Simulation summary

With r2SCAN, we obtain for rhombohedral Ag6TeO8 in R-3, rhombohedral a shear elastic modulus of 10.9 GPa, a Young's modulus of 30.4 GPa, a Poisson coefficient of 0.39, a density of 7.20 g/cc, a bulk modulus of elasticity of 45.2 GPa and a universal elastic anisotropy (AU) of 2.1.
With r2SCAN+rVV10, we obtain for orthorhombic GeSeS in Pmm2, orthorhombic a layer strain upon isolation from the bulk of 0.0 %, an interlayer d-spacing of the bulk of 5.72 angstrom and a shortest interlayer contact of 3.77 angstrom.
With r2SCAN, we obtain for MgAgAs-type SnAuHo (calculated at 600 K) a median mean free path (MFP) of heat-conducting phonons of 23 nm, a median group velocity vg of the heat carriers of 1.9 km s⁻¹ and a median phonon scattering time for heat-carrying modes of 12 ps.
With r2SCAN+rVV10, we obtain for monoclinic C12H23NO4 in Cc, monoclinic an n-type DOS effective mass of 9.0 m0, an effective density of states in the conduction band at 300 K of 6.8e+20 per cm³, a ΔE to next CB of 0.11 eV, an effective mass of a hole (m*h) of 30 m0, a DOS effective mass m*_DOS (holes) of 19 m0 and a Nv at 300 K of 2.1e+21 per cm³.
With r2SCAN+rVV10 with HSE06 band edges, we obtain for a substitutional Ge impurity at the As site in orthorhombic SiAs2 in Pbam, orthorhombic (Wyckoff position 4h (0.1, 0.61, 0.5)) a zero-phonon line energy E_ZPL for capture of an electron by the defect with charge 0 of 0.99 eV, a dFC (electron capture, initial charge state 0) of 0.25 eV, a mean phonon energy Eph for capture of an electron by the 0 charge state of 21 meV, a lower bound on the electron–phonon coupling strength (Huang–Rhys S) for electron capture at defect charge 0 of 12.1, a classical ΔEb for nonradiative electron capture at charge 0 of 0.55 eV and an Eem (radiative e⁻ capture, initial charge 0) of 0.74 eV.
With r2SCAN+rVV10, we obtain for rhombohedral Th2GeSe in R-3m, rhombohedral an average Bader volume of Th of 24.4 Å3, an average Bader volume of Ge of 30.2 Å3 and an average Bader volume of Se of 29.6 Å3.
Calculations on monoclinic Bi2Sr2O5 in P2_1/m, monoclinic (calculated at 300 K) with r2SCAN yield a phonon frequency at 50% of cumulative κ_lat (grain size 100 nm) of 46 cm⁻¹ and a phonon frequency at 90% of cumulative κ_lat (grain size 100 nm) of 166 cm⁻¹.
Calculations on the (10-11) surface of GdAl3 in R-3m (ending in half a plane of GdAl over Gd) with r2SCAN yield a γ_surf of 1.3 J/m².
Calculations on orthorhombic SnZr3N in Cmcm, orthorhombic with r2SCAN yield a mean Bader charge on zirconium atoms of 1.23 e, a mean Bader charge on tin atoms of -1.72 e and a mean Bader charge on nitrogen atoms of -1.97 e.
Calculations on CaPt5Sb in R-3 with r2SCAN yield a bare intraband plasma frequency ħω_p of 2.43 eV, a plasmonic quality factor −ε1/ε2 at 633 nm of 0.07, an opaque-surface solar absorptance α_sol of 39 %, a daylight transmittance of a 10 nm film of 19 %, a hyperbolic spectral bandwidth Δ(ħω) of 0.00 eV and an avg. Im ε_inter for λ from 800 to 2500 nm of 46.
Calculations on tetragonal Cu2YGeAs in I4mm, tetragonal (at the lattice parameters of YRu2GeAs) with MACE-MPA-0 (machine-learned potential) yield a lowest zone-centre optic mode frequency (negative when imaginary) of -72.15 cm⁻¹.
Calculations on matlockite-type SrBrF in P4/nmm with r2SCAN (remark: without LO-TO splitting) yield a maximum zone-center phonon frequency (no LO-TO splitting) of 294 cm⁻¹.
With r2SCAN, we obtain for orthorhombic In2BiTe3 in Immm, orthorhombic a density of 7.08 g/cc, an energy above the convex hull of competing phases of 88 meV/atom, a cohesive energy of the solid of 2.62 eV atom⁻¹ and a DOS(EF) of 0.45 per eV per atom.
With optPBE-vdW, we obtain for trigonal Sc2Ge in P-3m1, trigonal a lowest zone-centre optic mode frequency (negative when imaginary) of 170.8 cm⁻¹.
Calculations on tetragonal Mn5V7C4 in P4/mmm, tetragonal with r2SCAN yield an energy above the convex hull of competing phases of 47 meV/atom and a DOS(EF) of 0.45 per eV per atom.
Calculations on the (10-1) surface of HgIn4Te2Se in P2/m (ending in In over TeSe) with r2SCAN+rVV10 yield a work function φ of 4.5 eV.
Calculations on rhombohedral TiNp3K4S8 in R-3m, rhombohedral with r2SCAN+rVV10 yield a theoretical band gap in the semiconducting spin channel of 2.76 eV.
With r2SCAN, we obtain for the (001) surface of ZrIr in Cmcm (4.3 Å film) an average nearest-neighbor distance of 2.607 angstrom, a slab thickness between the outermost nuclei of 2.426 angstrom and a shortest interatomic contact of 2.550 angstrom.
With HSE06, we obtain for monoclinic C12H6N4 in P2_1/c, monoclinic a theoretical lowest direct bandgap of 4.27 eV and a theoretical SOC-corrected band gap of 4.14 eV.
With AM05, we obtain for tetragonal CdRb2F4 in I4/mmm, tetragonal a lowest zone-centre optic mode frequency (negative when imaginary) of 23.43 cm⁻¹.
With r2SCAN and r2SCAN+rVV10, we obtain for monoclinic In2MgTe2Se2 in C2, monoclinic an optical dielectric constant of 6.80, an ε_ionic of 2.98, a RI of 2.61, an optical birefringence of 0.113, a normal-incidence reflectance below the band gap of 0.199 and an electronic polarizability volume of 35.0 Å³ per formula unit.
Calculations on InHfTe2 in P-3m1 with r2SCAN+rVV10 yield an interband imaginary permittivity ε″ at 0.5 eV of 7.2, an interband imaginary permittivity ε″ at 0.75 eV of 6.6, an interband imaginary permittivity ε″ at 1 eV of 10, an interband imaginary permittivity ε″ at 1.25 eV of 17, an interband imaginary permittivity ε″ at 1.5 eV of 20 and an interband imaginary permittivity ε″ at 2 eV of 7.5.
Calculations on a-Ta–Al–Zr–O (16.5 at.% Ta, 10 at.% Al, 5.8 at.% Zr and 67.7 at.% O) with r2SCAN+rVV10 (remark: a learned potential made the glass) yield a high-frequency dielectric constant of 3.94 and an ε_static of 15.6.
Calculations on tetragonal SnScLi in P4/nmm, tetragonal with r2SCAN yield a shear elastic modulus of 35 GPa and a Young's modulus of 87 GPa.
With r2SCAN+rVV10 with HSE06 band edges, we obtain for orthorhombic NdRhO3(100) on perovskite GdScO3(100) (remark: 4f levels left out) a valence-band offset (NdRhO3 minus GdScO3) of 1.28 eV and a conduction-band offset (NdRhO3 minus GdScO3) of -2.74 eV.
Calculations on monoclinic AuPd in P2/m, monoclinic with r2SCAN yield a bare intraband plasma frequency ħω_p of 5.68 eV, a smallest principal Drude plasma energy ħω_p of 5.02 eV, a lowest plasmon energy of 23.00 eV, a plasmonic quality factor −ε1/ε2 at 633 nm of 0.39, an opaque-surface solar absorptance α_sol of 36 % and a daylight transmittance of a 10 nm film of 27 %.
Calculations on electrons as charge carriers in alpha-V2O5 with HSE06+SOC yield a thermopower S with 1e+18 carriers/cm³ at 300 K of -645 μV K⁻¹, a thermopower S with 1e+19 carriers/cm³ at 300 K of -448 μV K⁻¹, a thermopower S with 1e+20 carriers/cm³ at 300 K of -254 μV K⁻¹ and a thermopower S with 1e+21 carriers/cm³ at 300 K of -94 μV K⁻¹.
With r2SCAN, we obtain for orthorhombic Ba3O2F in Immm, orthorhombic a bare plasma frequency ωpl of 3.84 eV, a Fermi-surface rms average of vF of 6.74 ×10⁵ m/s, a ρ0 × λ of 23.0 ×10⁻¹⁶ Ω m², a ħω_p,min of 3.54 eV, a plasma frequency along the direction where it is highest of 4.02 eV and a product of resistivity and electron mean free path along the most favourable axis of 21.0 ×10⁻¹⁶ Ω m².
With r2SCAN, we obtain for ZnGeTeO6 in P-31c an incompressibility of 154 GPa.
Calculations on monoclinic V2K4O7 in C2/m, monoclinic with r2SCAN yield a slope of Eg versus pressure of 4.8 meV/GPa, a theoretical volume deformation potential of the band gap aV of -0.17 eV, a theoretical direct-gap volume deformation potential aV of -0.26 eV and a bulk modulus of elasticity of 36.0 GPa.
With r2SCAN, we obtain for rhombohedral Ni2CoY in R-3m, rhombohedral a volume per atom of 14 A^3/atom.
Calculations on monoclinic La4Ge2Br3Cl in Cm, monoclinic with TM yield a theoretical band gap of 0.3 eV.